DFT results

When sulvanite-type Cu3NbS4 [P-43m] is calculated with hybrid DFT (HSE06), the net magnetic moment is 0.00 μB per formula unit.

We ran DFT (r2SCAN) on HfV2 [I4/mmm] and found that its net magnetic moment is 0.00 μB per formula unit.

When ScHfB4 [P6/mmm] is calculated with DFT (r2SCAN), the net magnetic moment is 0.00 μB per formula unit.

We ran DFT (r2SCAN) on RhBiAs [P2_1/c] and found that its net magnetic moment is 0.00 μB per formula unit.

When K2CrH5 [P4/mmm] is calculated with HISS, the net magnetic moment is 0.00 μB per formula unit.

We ran DFT-PBEsol on KCoO2 [Cmme] and found that its net magnetic moment is 0.00 μB per formula unit.

We ran DFT (r2SCAN) on LaSbSe [Pnma] and found that its net magnetic moment is 0.00 μB per formula unit.

We ran DFT-PBE on hexagonal Gd2O3 [P-3m1] and found that its net magnetic moment is 0.00 μB per formula unit.